Simulation summary

Ge5Si3 (space group P3m1, No. 156) / DFT (PBE) / volume of the conventional unit cell: 180.0 Å³ / number of atoms in the cell: 8 / volume per atom: 22.50 Å³
MgAl2SnN4 (space group P-421c) / DFT (r2SCAN) / volume of the conventional unit cell: 771.8 Å³ / number of formula units Z: 8
GaHfSbO6 (space group Pca2_1, No. 29) / r2SCAN+rVV10 / volume of the conventional unit cell (Z = 4): 388.1 Å³ / volume per atom: 10.78 Å³
C15 ZrZn2 (space group Fd-3m, No. 227) / DFT (LDA) / volume of the conventional unit cell: 367.2 Å³ / number of atoms in the cell: 24
Zr2Ti2As4Te3Se (space group C2, No. 5) / DFT (r2SCAN) / volume of the conventional unit cell (24 atoms): 507.9 Å³ / volume per atom: 21.16 Å³
Mg3ZnCd2S3Se3 (space group Cm, No. 8) / DFT (r2SCAN) / volume of the conventional unit cell: 592.1 Å³ / number of formula units Z: 2
SrRhH8 (space group I4mm, No. 107) / DFT (r2SCAN) / volume of the conventional unit cell: 192.4 Å³ / number of formula units Z: 2 / volume per atom: 9.620 Å³
Fr2NaYbAt6 (space group Fm-3m, No. 225) / r2SCAN+rVV10 / volume of the conventional unit cell (40 atoms): 1916 Å³ / volume per atom: 47.90 Å³
Sr2Fe3O6Cl (space group P2_1, No. 4) / DFT (r2SCAN) / volume of the conventional unit cell: 903.8 Å³ / number of formula units Z: 4
Cu3InC (space group Pm-3m, No. 221) / hybrid DFT (HSE06) / volume of the conventional unit cell (5 atoms): 65.26 Å³ / volume per atom: 13.05 Å³
zircon (ZrSiO4) / rev-vdW-DF2 / volume of the conventional unit cell (Z = 4): 265.2 Å³ / volume per atom: 11.05 Å³
KHg2BSe2S2 (space group Pmn21) / DFT (r2SCAN) / volume of the conventional unit cell (16 atoms): 383.1 Å³
Sc3CO2 (space group Immm, No. 71) / r2SCAN+rVV10 / volume of the conventional unit cell (Z = 2): 137.6 Å³
IrCo2CuGa4 (space group R-3m, No. 166) / HSE12s (remark: doubtful: a missing or small moment may come from starting with too little spin, or none) / volume of the conventional unit cell (hexagonal axes, 24 atoms): 299.2 Å³
sodium bismuth disulfide (space group R-3m, No. 166) / hybrid DFT (HSE06) / volume of the conventional unit cell (hexagonal axes): 286.8 Å³ / number of atoms in the cell: 12
lanthanum scandium oxide (space group P3m1, No. 156) / DFT (r2SCAN) / volume of the conventional unit cell (Z = 1): 69.47 Å³ / volume per atom: 13.89 Å³
Ba6Al3InO12 (space group Amm2, No. 38) / DFT (PBEsol) / volume of the conventional unit cell: 665.2 Å³ / number of formula units Z: 2 / volume per atom: 15.12 Å³
TiNbVO6 (space group C2/m) / DFT (r2SCAN) / volume of the conventional unit cell: 894.2 Å³ / number of formula units Z: 8
AgTl2AsTe2 (space group I-4m2, No. 119) / PET-MAD-S 1.6 (machine-learned potential) / volume of the conventional unit cell (12 atoms): 404.0 Å³
Ca2Ni3CuSnSi (space group P3m1, No. 156) / DFT (LDA) / volume of the conventional unit cell (8 atoms): 141.1 Å³
GdBiSO2 (space group Cm, No. 8) / DFT (PBEsol) / volume of the conventional unit cell: 396.7 Å³ / number of formula units Z: 4
KLaTa2O7 (space group Amm2, No. 38) / DFT (r2SCAN) / volume of the conventional unit cell: 335.1 Å³ / number of atoms in the cell: 22
Ca2GeP2 (space group Cmc21) / MACE-MPA-0 (machine-learned potential) / volume of the conventional unit cell (Z = 4): 455.4 Å³ / volume per atom: 22.77 Å³
Sc2Hf2ZrSi3 (space group Cmcm) / DFT (r2SCAN) / volume of the conventional unit cell: 596.5 Å³ / number of atoms in the cell: 32 / volume per atom: 18.64 Å³
CsLiCdTe2 (space group I-4m2, No. 119) / DFT (r2SCAN) / volume of the conventional unit cell (10 atoms): 344.7 Å³
Hg2SeTe (space group R3m, No. 160) / OFR2 / volume of the conventional unit cell (hexagonal axes): 764.8 Å³ / number of formula units Z: 6
TlInCr4O9 (space group C2/m, No. 12) / PBE+U / volume of the conventional unit cell: 720.6 Å³ / number of formula units Z: 4
lead metaantimonate (space group R3, No. 146) / DFT (PBE) / volume of the conventional unit cell (hexagonal axes, 27 atoms): 433.7 Å³
Cr6RuRh5 (space group Immm, No. 71) / DFT (r2SCAN) / volume of the conventional unit cell (Z = 2): 325.7 Å³
YGa (space group Cmcm, No. 63) / LAK / volume of the conventional unit cell: 198.6 Å³ / number of atoms in the cell: 8 / volume per atom: 24.82 Å³
NiPd4Cu3 (space group P4/mmm) / DFT (r2SCAN) / volume of the conventional unit cell: 105.8 Å³ / number of formula units Z: 1
SrMg2P2 (space group I4/mmm) / DFT (PBEsol) / volume of the conventional unit cell (Z = 2): 219.8 Å³